AuCu3-type ScIn3
functional: r²SCAN
vibrational entropy (50 K): 25.6 J/(mol K)
vibrational entropy (100 K): 70.8 J/(mol K)
vibrational entropy (200 K): 131.6 J/(mol K)
vibrational entropy (298 K): 170.0 J/(mol K)
vibrational entropy (600 K): 238.8 J/(mol K)
vibrational entropy (1000 K): 289.6 J/(mol K)

Sr2PbF6 (Immm, no. 71)
functional: r²SCAN
isochoric heat capacity (50 K): 49.5 J/(mol K)
isochoric heat capacity (100 K): 123.3 J/(mol K)
isochoric heat capacity (200 K): 187.2 J/(mol K)
isochoric heat capacity (298 K): 206.1 J/(mol K)
isochoric heat capacity (600 K): 219.6 J/(mol K)
isochoric heat capacity (1000 K): 223.2 J/(mol K)

Fe4OF6 (P4_2/nmc, no. 137)
functional: r2SCAN+U
vibrational entropy (50 K): 16 J/(mol K)
vibrational entropy (100 K): 68 J/(mol K)
vibrational entropy (200 K): 179 J/(mol K)
vibrational entropy (298 K): 268 J/(mol K)
vibrational entropy (600 K): 444 J/(mol K)
vibrational entropy (1000 K): 582 J/(mol K)

CsCl-type RhIn (Pm-3m)
functional: PBEsol+DMFT
electronic heat capacity coefficient γ: 4.508 mJ/(mol K²)

CsCl-type cobalt monosilicide (CoSi), +0.8% uniaxial strain along [001]
functional: PBEsol+DMFT
electronic heat capacity coefficient γ: 6.888 mJ/(mol K²)
observed: unstrained CoSi (B20, P213): Sommerfeld coefficient 1.1 mJ/(mol K²)

NiCuTe (P4/nmm)
functional: PBEsol+DMFT
electronic heat capacity coefficient γ: 4.068 mJ/(mol K²)

CoGa2Al (Cmcm, no. 63)
functional: r²SCAN
energy above hull: 87 meV/atom
cohesive energy: 3.68 eV/atom
states at Fermi level: 0.26 per eV per atom
unenhanced Sommerfeld coefficient: 2.48 mJ/(mol K²)
density: 6.74 g/cm³

NaAu2Ga4 (Pnma, no. 62)
functional: r²SCAN
energy above hull: 0.0 meV/atom
cohesive energy: 3.03 eV/atom
states at Fermi level: 0.24 per eV per atom
unenhanced Sommerfeld coefficient: 3.99 mJ/(mol K²)
density: 8.66 g/cm³
formation energy with spin-orbit coupling: -0.293 eV/atom

Na3AlAs2 (Ibam, no. 72)
functional: r²SCAN
isochoric heat capacity (50 K): 48.0 J/(mol K)
isochoric heat capacity (100 K): 97.2 J/(mol K)
isochoric heat capacity (200 K): 131.4 J/(mol K)
isochoric heat capacity (298 K): 140.4 J/(mol K)
isochoric heat capacity (600 K): 147.6 J/(mol K)
isochoric heat capacity (1000 K): 148.8 J/(mol K)

nickel dioxide (NiO2) (Fd-3m, no. 227)
functional: r2SCAN+U, quasi-harmonic to first order, at constant pressure, with the electrons' part, if any
heat capacity at constant pressure at 300 K by r2SCAN+U: 48.9 J/(mol K)

KNa4LiAl2F12 (R3, no. 146)
functional: a learned potential, harmonic, at constant volume, without any electrons' part, on a structure that the potential relaxed and DFT didn't
harmonic heat capacity at 298 K by a learned potential: 412 J/(mol K)

Sc2Nb4Si3C3 (C2/c)
functional: r²SCAN
energy above hull: 111 meV/atom
cohesive energy: 6.55 eV/atom
states at Fermi level: 0.35 per eV per atom
unenhanced Sommerfeld coefficient: 10.0 mJ/(mol K²)
density: 5.58 g/cm³

Mg6Pt2In (Immm, no. 71)
functional: r²SCAN
energy above hull: 61 meV/atom
cohesive energy: 3.18 eV/atom
states at Fermi level: 0.40 per eV per atom
unenhanced Sommerfeld coefficient: 8.37 mJ/(mol K²)
density: 5.89 g/cm³
formation energy with spin-orbit coupling: -0.494 eV/atom

Nb12AlSn3 (Pmmm, no. 47)
functional: r²SCAN
energy above hull: 11 meV/atom
cohesive energy: 5.88 eV/atom
states at Fermi level: 1.40 per eV per atom
unenhanced Sommerfeld coefficient: 53.0 mJ/(mol K²)
density: 8.47 g/cm³
formation energy with spin-orbit coupling: -0.225 eV/atom

Mg3NiAu2 (P4/mmm)
functional: PBEsol+DMFT
electronic heat capacity coefficient γ: 5.616 mJ/(mol K²)

ordered Ba1.5Ca1.5Ag2 (Amm2, no. 38)
functional: r²SCAN
energy above hull: 26 meV/atom
cohesive energy: 2.60 eV/atom
states at Fermi level: 0.79 per eV per atom
unenhanced Sommerfeld coefficient: 9.25 mJ/(mol K²)
density: 4.60 g/cm³

Ba4SbS2 (Cmcm, no. 63)
functional: r2SCAN+rVV10
energy above hull: 53 meV/atom
cohesive energy: 4.38 eV/atom
states at Fermi level: 0.09 per eV per atom
unenhanced Sommerfeld coefficient: 1.54 mJ/(mol K²)
density: 4.55 g/cm³
formation energy with spin-orbit coupling: -1.828 eV/atom

Ru2CoNi2Al3 (R3m, no. 160)
functional: PBEsol+DMFT
electronic heat capacity coefficient γ: 91.60 mJ/(mol K²)

HfZrCo2Zn (C2)
functional: PBEsol+DMFT
electronic heat capacity coefficient γ: 12.410 mJ/(mol K²)

Cs2Mn2Cl7 (Cmmm, no. 65)
functional: r2SCAN+U+rVV10
energy above hull: 103 meV/atom
states at Fermi level: 0.07 per eV per atom
unenhanced Sommerfeld coefficient: 1.9 mJ/(mol K²)
density: 3.13 g/cm³

MnPd3Al4 (P4/mmm, no. 123)
functional: r²SCAN
energy above hull: 41 meV/atom
cohesive energy: 4.47 eV/atom
states at Fermi level: 0.34 per eV per atom
unenhanced Sommerfeld coefficient: 6.32 mJ/(mol K²)
density: 7.06 g/cm³

Pt2NiCu3 (C2/m, no. 12)
functional: PBEsol+DMFT
electronic heat capacity coefficient γ: 10.386 mJ/(mol K²)

C2CuN2Se2 (P2_1/c, no. 14), on the lattice of C2HgN2Se2
functional: PBEsol+DMFT
electronic heat capacity coefficient γ: 11.459 mJ/(mol K²)

Sc2Ag3Ga2 (Cmmm, no. 65)
functional: r²SCAN
energy above hull: 60 meV/atom
cohesive energy: 3.54 eV/atom
states at Fermi level: 0.52 per eV per atom
unenhanced Sommerfeld coefficient: 8.61 mJ/(mol K²)
density: 7.21 g/cm³